DFT results

1. hexagonal B2Ti: GGA-PBEsol volume of the conventional unit cell 25.15 Å³, number of atoms in the cell 3
2. AlSiTe3 in P-31m: r2SCAN+rVV10 unit cell volume 292.6 Å³, number of formula units Z 2
3. orthorhombic lead zirconium titanium oxide (Pb2ZrTiO6) in Imm2, #44: GGA-PBE volume of the conventional unit cell (20 atoms) 278.2 Å³, volume per atom 13.91 Å³
4. monoclinic GeO8SiSn2 in P2/m, #10: GGA-PBE volume of the unit cell 128.0 Å³, number of formula units Z 1